At the r²SCAN level, SrPd2Al10 in Cmcm shows a plasma energy of 3.73 eV, a square root of the mean-square Fermi velocity of 5.05 ×10⁵ m/s, a ρ0 × λ of 19.6 ×10⁻¹⁶ Ω m², a ħω_p,min of 2.99 eV, a maximum plasma frequency of 4.28 eV and an electrical resistivity times electron mean free path (ρ·λ) for transport along the best axis of 15.7 ×10⁻¹⁶ Ω m².